Q: What does optB86b-vdW give for K2NiF4-type Ca$_{2}$SiO$_{4}$ in #139?
A: The conventional cell volume is 149.5 Å³ and the number of formula units Z is 2.

Q: What does r2SCAN+rVV10 give for Ge1 Si1 in #15?
A: The conventional cell volume is 339.3 Å³ and the number of atoms in the cell is 16.

Task: estimate the r2SCAN result for AgPt2Ga in I4/mmm.
Answer: conventional cell volume (Z = 2) 122.7 Å³

Task: estimate the PBEsol result for C1 Ga1 Hf2 in #160.
Answer: conventional cell volume (hexagonal axes) 191.4 Å³ and number of atoms in the cell 12

Q: What does LDA give for As1 Mo1 in #109?
A: The conventional cell volume (Z = 4) is 125.5 Å³.

Task: estimate the PET-OMat-S (machine-learned potential) result for Zn2SSe in P-4m2.
Answer: conventional cell volume (4 atoms) 87.49 Å³

Task: estimate the PBEsol result for Al1 P1 Si1 in #160.
Answer: conventional cell volume (hexagonal axes, 18 atoms) 367.6 Å³

Task: estimate the r2SCAN result for H1 Mn3 O6 in #8.
Answer: conventional cell volume (20 atoms) 182.8 Å³

Task: estimate the PET-OMat-S (machine-learned potential) result for As1 Ga4 N2 P1 in #38.
Answer: conventional cell volume (16 atoms) 264.5 Å³ and volume per atom 16.53 Å³

Q: What does MACE-MPA-0 (machine-learned potential) give for NbWHf2O8 in Immm?
A: The conventional cell volume is 307.0 Å³ and the number of atoms in the cell is 24.

Q: What does optB86b-vdW give for Bi1 Cl2 Sb1 in #12?
A: The conventional cell volume (16 atoms) is 489.4 Å³ and the volume per atom is 30.59 Å³.

Task: estimate the HISS result for As3 Cd2 Ge2 P1 in #5.
Answer: conventional cell volume (16 atoms) 385.5 Å³